Computed values

Q: What does PBEsol+DMFT give for Al3 Pt1 Ru2 in No. 65?
A: The Sommerfeld coefficient γ is 3.186 mJ/(mol K²).